silver copper oxide AgCu3O4 (#84) / r2SCAN / compression modulus 139 GPa